crystal  symmetry  theory  computed lowest direct bandgap [eV]
Ti3V5O16  Cm  HSE06  2.27